Computed values

* cubic strontium molybdate(IV) in #221: r²SCAN current spin polarization (I_maj − I_min)/(I_maj + I_min) 0.0 %, ωp,min over all directions 3.32 eV, maximum plasma frequency over all directions 3.32 eV, resistivity–mean free path product 20.7 10⁻¹⁶ Ω m², ρλ along the best axis 20.7 10⁻¹⁶ Ω m², resistivity scaling figure of merit ρ0 × λ (worst axis) 20.7 10⁻¹⁶ Ω m²
* CsPt4P2 in #65: r²SCAN current spin polarization (I_maj − I_min)/(I_maj + I_min) 0.0 %, ωp,min over all directions 0.82 eV, maximum plasma frequency over all directions 3.80 eV, resistivity–mean free path product 29.8 10⁻¹⁶ Ω m², ρλ along the best axis 18.5 10⁻¹⁶ Ω m², resistivity scaling figure of merit ρ0 × λ (worst axis) 289.8 10⁻¹⁶ Ω m²
* Ta2MoBC2 in #63: GGA-PBEsol current spin polarization (I_maj − I_min)/(I_maj + I_min) 0.0 %, range of the plasma energy ħω_p over all directions (highest minus lowest) 2.63 eV
* BaHf4S8 in R3m: r²SCAN current spin polarization (I_maj − I_min)/(I_maj + I_min) 0.0 %, maximum plasma frequency over all directions 3.56 eV, resistivity–mean free path product 30.2 10⁻¹⁶ Ω m², ρλ along the best axis 20.3 10⁻¹⁶ Ω m², rms Fermi velocity 5.04 10⁵ m/s
* MgPdH in P213: r²SCAN current spin polarization (I_maj − I_min)/(I_maj + I_min) 0.0 %
* YGaI in #164: r²SCAN+rVV10 current spin polarization (I_maj − I_min)/(I_maj + I_min) 0.0 %, rms Fermi velocity 2.81 10⁵ m/s, ωp,min over all directions 0.71 eV, resistivity–mean free path product 93.2 10⁻¹⁶ Ω m², ρλ along the best axis 71.6 10⁻¹⁶ Ω m², resistivity scaling figure of merit ρ0 × λ (worst axis) 234.7 10⁻¹⁶ Ω m²
* ZrNbRh6 in #194: r²SCAN current spin polarization (I_maj − I_min)/(I_maj + I_min) 0.0 %, ωp,min over all directions 4.65 eV, maximum plasma frequency over all directions 4.81 eV, resistivity–mean free path product 10.1 10⁻¹⁶ Ω m², ρλ along the best axis 9.5 10⁻¹⁶ Ω m², resistivity scaling figure of merit ρ0 × λ (worst axis) 10.5 10⁻¹⁶ Ω m²
* YRh3Si2 in #74: r²SCAN+rVV10 current spin polarization (I_maj − I_min)/(I_maj + I_min) 0.0 %, rms Fermi velocity 5.33 10⁵ m/s, ωp,min over all directions 1.89 eV, resistivity–mean free path product 38.2 10⁻¹⁶ Ω m², ρλ along the best axis 22.2 10⁻¹⁶ Ω m², resistivity scaling figure of merit ρ0 × λ (worst axis) 61.0 10⁻¹⁶ Ω m²
* Nb5S in #38: GGA-PBE current spin polarization (I_maj − I_min)/(I_maj + I_min) 0.0 %, ωp,max/ωp,min 2.52
* ZrIrSn in #189: r²SCAN+rVV10 current spin polarization (I_maj − I_min)/(I_maj + I_min) 0.0 %, rms Fermi velocity 6.46 10⁵ m/s, ωp,min over all directions 0.83 eV, resistivity–mean free path product 39.6 10⁻¹⁶ Ω m², ρλ along the best axis 14.2 10⁻¹⁶ Ω m², resistivity scaling figure of merit ρ0 × λ (worst axis) 372.3 10⁻¹⁶ Ω m²
* ordered MnGa0.5Al0.5 in #139: r²SCAN current spin polarization (I_maj − I_min)/(I_maj + I_min) 0.0 %, ωp,min over all directions 2.96 eV, maximum plasma frequency over all directions 5.01 eV, resistivity–mean free path product 17.3 10⁻¹⁶ Ω m², ρλ along the best axis 10.0 10⁻¹⁶ Ω m², resistivity scaling figure of merit ρ0 × λ (worst axis) 27.2 10⁻¹⁶ Ω m²
* HfTaPb5Te in #129: r²SCAN+rVV10 current spin polarization (I_maj − I_min)/(I_maj + I_min) 0.0 %, rms Fermi velocity 6.25 10⁵ m/s, ωp,min over all directions 1.27 eV, resistivity–mean free path product 18.4 10⁻¹⁶ Ω m², ρλ along the best axis 12.8 10⁻¹⁶ Ω m², resistivity scaling figure of merit ρ0 × λ (worst axis) 156.6 10⁻¹⁶ Ω m²
* V7W3Si6 in #189: r²SCAN current spin polarization (I_maj − I_min)/(I_maj + I_min) 0.0 %
* FeRu3 in #194: r²SCAN current spin polarization (I_maj − I_min)/(I_maj + I_min) 31 %, ωp,min over all directions 5.15 eV, maximum plasma frequency over all directions 5.92 eV, resistivity–mean free path product 8.4 10⁻¹⁶ Ω m², ρλ along the best axis 7.4 10⁻¹⁶ Ω m², resistivity scaling figure of merit ρ0 × λ (worst axis) 9.0 10⁻¹⁶ Ω m²
* ScIrAs in #62: r²SCAN current spin polarization (I_maj − I_min)/(I_maj + I_min) 0.0 %, ωp,min over all directions 2.05 eV, maximum plasma frequency over all directions 3.07 eV, resistivity–mean free path product 21.7 10⁻¹⁶ Ω m², ρλ along the best axis 16.9 10⁻¹⁶ Ω m², resistivity scaling figure of merit ρ0 × λ (worst axis) 39.2 10⁻¹⁶ Ω m²
* BaTc3As3 in #176: r²SCAN+rVV10 current spin polarization (I_maj − I_min)/(I_maj + I_min) 0.0 %, rms Fermi velocity 2.64 10⁵ m/s, ωp,min over all directions 1.59 eV, resistivity–mean free path product 23.7 10⁻¹⁶ Ω m², ρλ along the best axis 12.0 10⁻¹⁶ Ω m², resistivity scaling figure of merit ρ0 × λ (worst axis) 46.2 10⁻¹⁶ Ω m²
* Y2Tl3O2 in #129: r²SCAN+rVV10 current spin polarization (I_maj − I_min)/(I_maj + I_min) 0.0 %, rms Fermi velocity 8.76 10⁵ m/s, resistivity–mean free path product 17.6 10⁻¹⁶ Ω m², ρλ along the best axis 11.8 10⁻¹⁶ Ω m², maximum plasma frequency over all directions 6.40 eV, range of the plasma energy ħω_p over all directions (highest minus lowest) 5.94 eV
* InTaS2 in #194: r²SCAN current spin polarization (I_maj − I_min)/(I_maj + I_min) 0.0 %
* Nb5Pd4P4 in #87: r²SCAN current spin polarization (I_maj − I_min)/(I_maj + I_min) 0.0 %, ωp,min over all directions 2.55 eV, maximum plasma frequency over all directions 2.67 eV, resistivity–mean free path product 23.9 10⁻¹⁶ Ω m², ρλ along the best axis 22.9 10⁻¹⁶ Ω m², resistivity scaling figure of merit ρ0 × λ (worst axis) 24.5 10⁻¹⁶ Ω m²
* Y3Ge3Si2 in P-62m: r²SCAN current spin polarization (I_maj − I_min)/(I_maj + I_min) 0.0 %, ratio of the largest to the intermediate principal plasma frequency 1.1
* YThCCl2 in #156: r²SCAN+rVV10 current spin polarization (I_maj − I_min)/(I_maj + I_min) 0.0 %, rms Fermi velocity 3.92 10⁵ m/s, ωp,min over all directions 0.49 eV, resistivity–mean free path product 27.3 10⁻¹⁶ Ω m², ρλ along the best axis 18.5 10⁻¹⁶ Ω m², resistivity scaling figure of merit ρ0 × λ (worst axis) 696.4 10⁻¹⁶ Ω m²
* BaAg2CuSe3 in #11: r²SCAN current spin polarization (I_maj − I_min)/(I_maj + I_min) 0.0 %, ωp,min over all directions 0.43 eV, maximum plasma frequency over all directions 4.24 eV, resistivity–mean free path product 47.2 10⁻¹⁶ Ω m², ρλ along the best axis 31.1 10⁻¹⁶ Ω m², vF 10.80 10⁵ m/s
* Ru2Al3 in #139: r²SCAN current spin polarization (I_maj − I_min)/(I_maj + I_min) 0.0 %, ωp,min over all directions 3.05 eV, maximum plasma frequency over all directions 4.94 eV, resistivity–mean free path product 16.9 10⁻¹⁶ Ω m², resistivity–mean free path product along the most favorable axis 13.8 10⁻¹⁶ Ω m², resistivity scaling figure of merit ρ0 × λ (worst axis) 31.5 10⁻¹⁶ Ω m²
* La2RhI2 in #166: r²SCAN+rVV10 current spin polarization (I_maj − I_min)/(I_maj + I_min) 0.0 %
* Y3Sc3ReTe2 in P-62m: r²SCAN current spin polarization (I_maj − I_min)/(I_maj + I_min) 0.0 %, ωp,min over all directions 1.64 eV, maximum plasma frequency over all directions 1.97 eV, resistivity–mean free path product 38.4 10⁻¹⁶ Ω m², ρλ along the best axis 28.8 10⁻¹⁶ Ω m², resistivity scaling figure of merit ρ0 × λ (worst axis) 46.2 10⁻¹⁶ Ω m²
* ReCu3Al2 in P4/nmm: r²SCAN+rVV10 current spin polarization (I_maj − I_min)/(I_maj + I_min) 0.0 %, rms Fermi velocity 7.13 10⁵ m/s, ωp,min over all directions 1.78 eV, resistivity–mean free path product 13.6 10⁻¹⁶ Ω m², ρλ along the best axis 9.6 10⁻¹⁶ Ω m², resistivity scaling figure of merit ρ0 × λ (worst axis) 83.0 10⁻¹⁶ Ω m²
* Li5Zn2Si2 in P-3m1: r²SCAN+rVV10 current spin polarization (I_maj − I_min)/(I_maj + I_min) 0.0 %, rms Fermi velocity 7.91 10⁵ m/s, ωp,min over all directions 3.72 eV, resistivity–mean free path product 25.6 10⁻¹⁶ Ω m², ρλ along the best axis 23.5 10⁻¹⁶ Ω m², resistivity scaling figure of merit ρ0 × λ (worst axis) 31.1 10⁻¹⁶ Ω m²
* LiAu2Br4 in #111: r²SCAN current spin polarization (I_maj − I_min)/(I_maj + I_min) 0.0 %, ωp,min over all directions 0.49 eV, maximum plasma frequency (r2SCAN) 3.45 eV, resistivity–mean free path product 68.4 10⁻¹⁶ Ω m², ρλ along the best axis 24.9 10⁻¹⁶ Ω m², resistivity scaling figure of merit ρ0 × λ (worst axis) 544.6 10⁻¹⁶ Ω m²
* TiP-type zirconium monoarsenide in #194: r²SCAN current spin polarization (I_maj − I_min)/(I_maj + I_min) 0.0 %, ωp,min over all directions 2.33 eV, maximum plasma frequency over all directions 3.22 eV, resistivity–mean free path product 27.2 10⁻¹⁶ Ω m², ρλ along the best axis 23.7 10⁻¹⁶ Ω m², resistivity scaling figure of merit ρ0 × λ (worst axis) 38.5 10⁻¹⁶ Ω m²
* KMo6S6 in P-6: r²SCAN+rVV10 current spin polarization (I_maj − I_min)/(I_maj + I_min) 0.0 %, rms Fermi velocity 3.19 10⁵ m/s, ωp,min over all directions 0.32 eV, resistivity–mean free path product 61.4 10⁻¹⁶ Ω m², ρλ along the best axis 21.6 10⁻¹⁶ Ω m², resistivity scaling figure of merit ρ0 × λ (worst axis) 788.5 10⁻¹⁶ Ω m²
* D022-TiGa3: r²SCAN+rVV10 current spin polarization (I_maj − I_min)/(I_maj + I_min) 0.0 %, rms Fermi velocity 6.53 10⁵ m/s, ωp,min over all directions 4.52 eV, resistivity–mean free path product 14.2 10⁻¹⁶ Ω m², ρλ along the best axis 13.9 10⁻¹⁶ Ω m², resistivity scaling figure of merit ρ0 × λ (worst axis) 15.0 10⁻¹⁶ Ω m²
* YAg2 in #139: r²SCAN+rVV10 current spin polarization (I_maj − I_min)/(I_maj + I_min) 0.0 %, rms Fermi velocity 6.72 10⁵ m/s, ωp,min over all directions 4.33 eV, resistivity–mean free path product 16.4 10⁻¹⁶ Ω m², ρλ along the best axis 15.8 10⁻¹⁶ Ω m², resistivity scaling figure of merit ρ0 × λ (worst axis) 17.7 10⁻¹⁶ Ω m²